Calculated properties

| Formula | Space group | Functional | Remark | Result |
|---|---|---|---|---|
| stannite ZnAg2SnTe4 | - | r2SCAN | - | conventional cell volume 515.1 Å³; number of atoms in the cell 16 |
| ZrCu2Be3 | Cmmm | r2SCAN | - | volume of the unit cell 138.7 Å³; number of formula units Z 2; volume per atom 11.56 Å³ |
| LaFeCN | P4/nmm | r2SCAN | - | unit cell volume (8 atoms) 97.50 Å³ |
| WMoTe4 | P-6m2 | HSE06+D3 | - | unit cell volume 137.8 Å³; number of formula units Z 1; volume per atom 22.96 Å³ |
| La2PdAu4Ga3 | P-4m2 | r2SCAN | - | unit-cell volume (10 atoms) 209.5 Å³; volume per atom 20.95 Å³ |
| InAl3P4 | Pmn21 | r2SCAN | - | volume of the unit cell 347.2 Å³; number of atoms in the cell 16; volume per atom 21.70 Å³ |
| Y3ScNi4Bi4 | P-43m | PBEsol | - | unit cell volume 254.8 Å³; number of formula units Z 1 |
| Hf2Au2Sn | P42/mnm | r2SCAN | - | cell volume (20 atoms) 400.8 Å³ |
| dolomite (CaMgC2O6) | - | PBEsol | - | cell volume (hexagonal axes, 30 atoms) 319.1 Å³ |
| MgZrO3 | Pnma | MACE-MPA-0 (machine-learned potential) | - | volume of the conventional unit cell 237.2 Å³; number of formula units Z 4; volume per atom 11.86 Å³ |
| MoAg | P4/mmm | LDA | - | cell volume 30.75 Å³; number of formula units Z 1; volume per atom 15.38 Å³ |
| PtSeS | P212121 | r²SCAN+rVV10 | - | unit cell volume (Z = 4) 257.2 Å³; volume per atom 21.43 Å³ |
| Li2SnGeN2O2 | Pc | MACE-MPA-0 (machine-learned potential) | - | cell volume V (16 atoms) 200.0 Å³; volume per atom 12.50 Å³ |
| PbSn4S5 | R-3m | PET-OMat-S (machine-learned potential) | - | cell volume V (hexagonal axes, 30 atoms) 761.7 Å³ |
| Pd2Pb5Te2 | R-3m | r²SCAN+rVV10 | - | volume of the conventional unit cell (hexagonal axes, Z = 3) 769.2 Å³ |
| ZrMoN2 | P-6m2 | r2SCAN | - | unit cell volume (Z = 1) 51.32 Å³ |
| NiMnO2F2 | Cmmm | r²SCAN+rVV10 | - | cell volume (Z = 2) 118.8 Å³ |
| Cd2Cu4S3Se3 | P3m1 | PBEsol | - | conventional cell volume 244.2 Å³; number of formula units Z 1; volume per atom 20.35 Å³ |
| Mg2SiO4 | P-3m1 | r2SCAN | - | unit-cell volume (Z = 2) 145.2 Å³ |
| AlGaP2 | Pmn21 | GFN1-xTB (tight binding) | - | unit-cell volume (8 atoms) 183.9 Å³ |
| BAl3N4 | Pm | PBEsol | - | conventional cell volume 148.7 Å³; number of atoms in the cell 16 |
| CoRh2Zn | P4/mmm | PBEsol | - | unit cell volume 51.18 Å³; number of atoms in the cell 4 |
| Ce3PuO8 | Cmmm | r²SCAN+U | - | unit cell volume 320.4 Å³; number of formula units Z 2 |
| Ta3Ni2 | I4/mmm | r2SCAN | - | unit cell volume (10 atoms) 150.5 Å³; volume per atom 15.05 Å³ |
| RbSiHSe | P21/m | r²SCAN+rVV10 | - | unit cell volume 198.0 Å³; number of atoms in the cell 8 |
| CsIF6 | R-3m | PBEsol | doubtful: two programs disagree under PBEsol | conventional cell volume (hexagonal axes) 502.4 Å³; number of formula units Z 3 |
| Ba2Cd2Au4ZnHg | C222 | PET-MAD-S 1.6 (machine-learned potential) | - | unit cell volume 503.4 Å³; number of atoms in the cell 20 |
| L10 AuPd | P4/mmm | WC | - | unit-cell volume 31.70 Å³; number of formula units Z 1 |
| B20 PtAl | P213 | BEEF-vdW | - | unit cell volume 119.8 Å³; number of atoms in the cell 8 |
| Ni2Si | P-62m | r2SCAN | - | unit cell volume 96.48 Å³; number of formula units Z 3 |
| NbSi6C3Ge4 | R3m | PBEsol | - | cell volume (hexagonal axes) 686.0 Å³; number of formula units Z 3 |
| SrRhBN | P4/nmm | r2SCAN | - | volume of the unit cell (Z = 2) 113.8 Å³ |